Computed values

Formula, Space group, Method, Remark, Electron band mass [m₀]
HfBr2Cl6, C2/c, r2SCAN+rVV10, -, 7.90
Ga3O7P, R3m, "HSE06 with spin-orbit coupling where it matters, over all directions", -, 0.37
Ag2NaKC4N4, P2/m, DFT-PBEsol, doubtful, 0.69
PdLi2NaF8, P2/m, DFT (r2SCAN), -, 10.00